Calculated properties

According to DFT (PBEsol), Ga2Ti [No. 65] (remark: doubtful: the cells may differ in a second way, such as a distortion that only some of them made, so their differences needn't come from the stated change) has a conventional cell volume of 91.89 Å³, a number of atoms in the cell of 6 and a volume per atom of 15.32 Å³.
According to r2SCAN meta-GGA, sodium orthotantalate [No. 12] has a conventional cell volume (Z = 4) of 458.9 Å³ and a volume per atom of 14.34 Å³.
At the HSE06+D3 level, CaAgTeI [R-3m] shows a conventional cell volume (hexagonal axes, 24 atoms) of 788.7 Å³.
At the DFT (PBEsol) level, NiSrBaH4 [No. 63] shows a conventional cell volume (28 atoms) of 422.2 Å³.
At the r2SCAN meta-GGA level, Sn3ZnMg4 [No. 123] shows a conventional cell volume of 176.2 Å³, a number of formula units Z of 1 and a volume per atom of 22.02 Å³.
At the PBE+U level, Mn6O11F [Amm2] shows a conventional cell volume of 361.4 Å³ and a number of atoms in the cell of 36.
According to HSE06 hybrid DFT, Cu3TbTe3 [No. 148] has a conventional cell volume (hexagonal axes) of 1020 Å³ and a number of formula units Z of 6.
At the SevenNet-l3i5 (machine-learned potential) level, CoPdSi2 [No. 26] shows a conventional cell volume of 107.7 Å³ and a number of atoms in the cell of 8.
At the r2SCAN+rVV10 level, PdTaY2S6 [No. 14] shows a conventional cell volume of 392.2 Å³ and a number of atoms in the cell of 20.
At the DFT (PBEsol) level, Be4KAs3 [No. 123] shows a conventional cell volume (Z = 1) of 136.0 Å³.
At the LDA+U level, VAu3S3Se [No. 160] shows a conventional cell volume (hexagonal axes) of 574.9 Å³ and a number of formula units Z of 3.
According to r2SCAN meta-GGA, AlLaSr2O5 [No. 46] has a conventional cell volume (36 atoms) of 518.8 Å³ and a volume per atom of 14.41 Å³.
At the HSE06 hybrid DFT level, RhTlS2 [No. 160] shows a conventional cell volume (hexagonal axes, 12 atoms) of 244.1 Å³ and a volume per atom of 20.34 Å³.
At the DFT (PBEsol) level, Cs4N9I [No. 204] shows a conventional cell volume (28 atoms) of 682.6 Å³.
According to DFT (PBEsol), Ge6S5Se [C2/m] has a conventional cell volume of 466.1 Å³, a number of atoms in the cell of 24 and a volume per atom of 19.42 Å³.
At the PET-OMat-S (machine-learned potential) level, HgBeS2 [No. 31] shows a conventional cell volume of 157.4 Å³, a number of atoms in the cell of 8 and a volume per atom of 19.67 Å³.
At the SevenNet-l3i5 (machine-learned potential) level, CuCo [No. 187] shows a conventional cell volume (Z = 1) of 22.85 Å³.
At the r2SCAN meta-GGA level, PaMg2Rb3O6 [No. 12] shows a conventional cell volume of 367.2 Å³ and a number of formula units Z of 2.
At the SevenNet-0 (machine-learned potential) level, Nb2LiCsO6 [No. 155] shows a conventional cell volume (hexagonal axes) of 406.7 Å³, a number of formula units Z of 3 and a volume per atom of 13.56 Å³.
At the SevenNet-l3i5 (machine-learned potential) level, GaTlSSe [No. 160] shows a conventional cell volume (hexagonal axes) of 284.1 Å³ and a number of formula units Z of 3.
According to DFT (PBE), NiFe2Mn [No. 47] (remark: doubtful) has a conventional cell volume of 45.10 Å³, a number of atoms in the cell of 4 and a volume per atom of 11.28 Å³.
At the r2SCAN meta-GGA level, TaCoAl [Cmmm] shows a conventional cell volume (Z = 4) of 168.7 Å³.
According to DFT (PBE), defect chalcopyrite zinc indium selenide has a conventional cell volume (Z = 2) of 394.9 Å³.
According to r2SCAN meta-GGA, ZrHf2C3 [No. 164] has a conventional cell volume of 76.14 Å³, a number of formula units Z of 1 and a volume per atom of 12.69 Å³.
At the HSE06 hybrid DFT level, Cr16CoBeCd6S32 [No. 156] shows a conventional cell volume of 1054 Å³ and a number of formula units Z of 1.
According to r2SCAN meta-GGA, RuHfSr2O6 [No. 14] has a conventional cell volume (20 atoms) of 257.6 Å³.
At the DFT (PBEsol) level, Cu4PbCaO6 [No. 25] shows a conventional cell volume (Z = 1) of 154.8 Å³.
According to vdW-DF-C09, Sn3S5Te [No. 157] (remark: doubtful: it relaxed to a cell whose proportions differ from the given one's by over 8%) has a conventional cell volume of 215.7 Å³, a number of atoms in the cell of 9 and a volume per atom of 23.96 Å³.
At the r2SCAN+rVV10 level, K2CsI3 [No. 71] shows a conventional cell volume of 572.2 Å³ and a number of formula units Z of 2.
According to MS-PBEl, Ag3Au [No. 187] has a conventional cell volume of 68.57 Å³ and a number of atoms in the cell of 4.
At the MACE-MPA-0 (machine-learned potential) level, cadmium hafnate [No. 140] shows a conventional cell volume (Z = 4) of 260.6 Å³ and a volume per atom of 13.03 Å³.
At the PBE+U level, Cu2CoCrO4 [C2/m] shows a conventional cell volume of 331.5 Å³, a number of formula units Z of 4 and a volume per atom of 10.36 Å³.